Formula	Symmetry	Theory	Remark	Result
Al₄AsSb₃	P4̄3m, No. 215	PBE+D3(BJ)	-	volume of the unit cell 219.8 Å³; number of atoms in the cell 8; volume per atom 27.47 Å³
Pb₂SBr₂	Cmcm, No. 63	r2SCAN+rVV10	-	unit cell volume (Z = 4) 619.9 Å³
rhombohedral sodium niobate	R3c, No. 161	DFT (PBEsol)	-	unit cell volume (hexagonal axes, Z = 6) 358.5 Å³; volume per atom 11.95 Å³
In₃Ta₂	P4/m, No. 83	DFT (PBEsol)	-	volume of the conventional unit cell 195.1 Å³; number of formula units Z 2; volume per atom 19.51 Å³
HfTiO₄ (hafnium titanate)	P4/nbm, No. 125	PET-OMAD-S (machine-learned potential)	-	conventional cell volume 122.9 Å³; number of atoms in the cell 12
RuSe₂ (ruthenium diselenide)	Pnnm, No. 58	PET-MAD-S 1.6 (machine-learned potential)	-	unit-cell volume (6 atoms) 110.5 Å³
Th₉B₂C₄	P2/m, No. 10	DFT (r2SCAN)	-	cell volume (15 atoms) 334.8 Å³
VO (vanadium monoxide)	I4̄m2, No. 119	MACE-MPA-0 (machine-learned potential)	doubtful: it relaxed to a cell whose proportions differ from the given one's by over 8%	conventional cell volume (4 atoms) 49.72 Å³; volume per atom 12.43 Å³
La2Au2AlInGa4	Pmm2	r2SCAN+rVV10+SOC	-	unit-cell volume (10 atoms) 209.8 Å³
Bi₃SbS₂Se₂Te₂	Pm, No. 6	r2SCAN+D3(BJ)	-	conventional cell volume 297.6 Å³; number of atoms in the cell 10
TaNb4N5	P-6m2	DFT (PBEsol)	-	conventional cell volume 106.5 Å³; number of formula units Z 1; volume per atom 10.65 Å³
SnSiSe₄	C2, No. 5	DFT (PBEsol)	-	cell volume V 734.5 Å³; number of formula units Z 4
OsZr₂Si₂	C2/m, No. 12	DFT (r2SCAN)	-	cell volume V (Z = 4) 341.0 Å³
CrNiRbCl₆	R3, No. 146	r2SCAN+rVV10	-	volume of the unit cell (hexagonal axes, 27 atoms) 630.5 Å³
LiAlS₂ (lithium aluminum disulfide)	I4̄2d, No. 122	AM05	-	cell volume 317.8 Å³; number of atoms in the cell 16
In₄N₃Sb	Pmm2, No. 25	DFT (r2SCAN)	-	unit cell volume 152.9 Å³; number of formula units Z 1
Y2AuGe	Amm2	DFT (PBEsol)	-	unit-cell volume (8 atoms) 183.9 Å³
SnLi₂MgSe₄	I4̄, No. 82	hybrid DFT (HSE06)	-	conventional cell volume 413.5 Å³; number of formula units Z 2
Ti₇ZrN₄	Amm2, No. 38	DFT (r2SCAN)	-	unit-cell volume 306.4 Å³; number of formula units Z 2
MgGa₂O₄ (magnesium gallate)	Cmcm, No. 63	DFT (PBEsol)	-	volume of the unit cell 264.0 Å³; number of atoms in the cell 28
In₂Mg₂S₅	P3̄m1, No. 164	r2SCAN+rVV10	-	volume of the conventional unit cell (Z = 1) 200.2 Å³
Ti2W2Al2C5	P-6m2	DFT (PBEsol)	-	volume of the conventional unit cell 117.9 Å³; number of formula units Z 1
Y₈GeTe₃S₃	R3̄m, No. 166	r2SCAN+rVV10	-	volume of the unit cell (hexagonal axes, Z = 3) 1177 Å³
Cu₅PtSc₆	Cmmm, No. 65	DFT (r2SCAN)	-	unit cell volume 409.7 Å³; number of atoms in the cell 24; volume per atom 17.07 Å³